DFT results

At the HSE06 level, MgCu2SiS4 (Pmn21) (+1.5% biaxial strain in the (100) plane) shows a distance from magnesium to the furthest atom in its first coordination sphere of 2.484 Å and an ε_⊥ (normal to the (100) plane) of -1.348 %.